At the r2SCAN+rVV10 level, W3MoTe4Se4 in P3m1, no. 156 shows a mean electron effective mass of 0.47 m_e.
At the SevenNet-l3i5 (machine-learned potential) level, KNaLiAlH6 in F-43m, no. 216 (remark: doubtful: the cell and its end members may not have kept one structure) shows an energy of mixing from K2LiAlH6 and Na2LiAlH6 in the Fm-3m structure of 9.933 meV/atom.
At the r2SCAN+rVV10 level, BaAuUTe3 in Cmcm, no. 63 shows a formation energy of -1.20 eV/atom.
At the r2SCAN+rVV10 level, SrPa2Cl11 in I4/mcm shows a sizes of spin moments (with spin-orbit coupling, Pa) of 0.38 μB.
According to PET-MAD-S 1.6 (machine-learned potential), Sn2Pb2SSeTe2 in R3m, no. 160 (2:2 superlattice) has a formation energy of -0.46 eV/atom.
At the r²SCAN level, CeCo4B in P6/mmm shows a permittivity at 633 nm (ε1) of -2.7 and a permittivity at 633 nm (ε2) of 27.
At the r2SCAN+rVV10 with HSE06 band edges level, a hexagonal MoSe2(0001)/monoclinic SrNb2O6(101) heterostructure shows a valence offset (film less substrate) of 2.81 eV and a conduction offset (film less substrate) of -0.30 eV.
At the r2SCAN+U level, La3VO5(OH)3 in P21/m, no. 11 shows a bulk modulus of 95 GPa.
According to GW (G₀W₀@r2SCAN), Sr2NiTeO6 in Fm-3m, no. 225 has a quasiparticle weight at valence top of 0.74 and a quasiparticle weight at conduction bottom of 0.82.
According to r²SCAN, Pb2Pa2S7 in Imm2, no. 44 has an electron density of states mass of 16 m_e, an effective density of conduction states at 300 K of 1.7e+21 per cm³, a distance to the next conduction band of 0.01 eV, a hole mass of 0.50 m_e, a hole density of states mass of 1.1 m_e and an effective density of valence states at 300 K of 2.7e+19 per cm³.
According to r²SCAN, InAlRuO6 in P-31c, no. 163 has a shear modulus of 84.0 GPa, a Young's modulus of 219 GPa, a Poisson ratio of 0.30, a density of 5.79 g/cm³, a hydrostatic bulk modulus of 177 GPa and a universal anisotropy index of 0.22.
According to DD-RSH-CAM, BaCu2O4 in Pnma, no. 62 has a calculated band gap by DD-RSH-CAM of 4.89 eV.
According to r²SCAN, KZn4(BO3)3 in P2/c (at 300 K) has a frequency below which heat is carried in 100 nm grains (50%) of 49 cm-1 and a frequency below which heat is carried in 100 nm grains (90%) of 175 cm-1.
At the GGA-PBEsol level, Al2ZrO5 in Cmcm, no. 63 shows a lowest optical phonon at the zone centre (negative if imaginary) of 69.00 cm⁻¹, a mean electronic relative permittivity of 3.705 and a long-wavelength refractive index (mean over directions) of 1.925.
According to r2SCAN+rVV10, BaAuSn2As in Cmcm, no. 63 has a states at Fermi level with spin-orbit coupling of 0.29 per eV per atom.
At the r²SCAN level, Zr4AgAu3 in P4mm, no. 99 shows a field gradient Vzz (Ag) of -5.42 ×10²¹ V/m² and a field gradient's asymmetry (Ag) of 0.00.
At the r²SCAN level, HfAu2Zn8 in Immm, no. 71 shows a field gradient Vzz (Hf) of -11.4 ×10²¹ V/m², a quadrupole coupling size (Hf) of 932 MHz and a highest NQR line (Hf) of 191 MHz.
According to r²SCAN, KLu(SeO4)2 in R-3, no. 148 has a mean Bader charge (K) of 0.91 e, a mean Bader charge (Lu) of 2.33 e, a mean Bader charge (Se) of 3.00 e and a mean Bader charge (O) of -1.15 e.
At the r2SCAN+D3(BJ) level, Ir_Ni in O1-NiO2 in P-3m1, no. 164 (site fraction 1/9) shows a net spin moment of the cell of 1 μB and a largest spin moment on one atom of 0.609 μB.
At the optPBE-vdW level, a neutral Mo vacancy (site 3 of 3) in Hf2TiMo3N6 in P1 (36-atom cell) shows a density of states within about 0.4 eV of the Fermi level of 0.335 states/eV per atom.
At the r²SCAN level, wurtzite-derived Zn2PN3 shows an elastic constant (C11) of 347 GPa, an elastic constant (C12) of 133 GPa, an elastic constant (C13) of 105 GPa, an elastic constant (C22) of 335 GPa, an elastic constant (C23) of 117 GPa and an elastic constant (C33) of 373 GPa.
At the HSE12s level, Sc8Zr2ZnHg in I4/mmm, no. 139 shows a volume of 23.6 Å³/atom.
At the r2SCAN+rVV10 with HSE06 band edges level, orthorhombic BaNb2O6(010) contacted by cubic TmMg(110) (remark: this method failed a lab check: a barrier's change between two metals on one substrate; 4f levels left out) shows an electron barrier of 0.27 eV and a hole barrier of 4.07 eV.
At the r2SCAN with HSE06 band edges level, O_i in NdMoO4Br in P-1, no. 2 (under the most favorable growth conditions for the defect) (remark: further charges may be stable) shows a formation energy with Fermi level in mid gap of 3.28 eV.
According to r²SCAN, a random alloy of Ba0.905Pb0.095TiO3 in P4mm (remark: The cell didn't keep the structure that is given, since the atoms of one kind of site moved 0.10 Å together, so its values are those of a distorted form) has a mean lengths of the given structures bonds (Ba–O) of 2.84 Å and a mean lengths of the given structures bonds (Pb–O) of 2.85 Å.
At the r2SCAN+rVV10 level, VRuF6 in R-3, no. 148 shows a volume of 11.8 Å³/atom.
According to r2SCAN+rVV10, MnSb4S7 in C2/m, no. 12 has a shear modulus of 20.1 GPa, a Young's modulus of 50.4 GPa, a Poisson ratio of 0.25, a density of 4.49 g/cm³, a hydrostatic bulk modulus of 29.5 GPa and a universal anisotropy index of 2.1.
According to r²SCAN, the (100) face of Rb3MnH5 in I4/mcm, no. 140 (outermost layer Rb, subsurface 2 H, from the bulk band edges) has a surface electron affinity of 0.69 eV.
At the r²SCAN level, NbCo4Cu in F-43m, no. 216 shows an elastic constant (C11) of 250 GPa, an elastic constant (C12) of 161 GPa and an elastic constant (C44) of 73.2 GPa.
According to r2SCAN+rVV10 with HSE06 band edges, hexagonal YSF(10-10) contacted by tetragonal Sn(110), fit 3 (remark: this method failed a lab check: a barrier's change between two metals on one substrate) has an electron barrier of 0.969 eV and a hole barrier of 2.56 eV.
At the r2SCAN+U level, serrabrancaite (MnPO4·H2O) (300 K) shows an isochoric heat capacity of 2.38 MJ/(m³ K).
At the r²SCAN level, amorphous 65.3Ga2O3·34.7GeO2 (remark: a learned potential made the glass) shows a static dielectric constant of 11.1.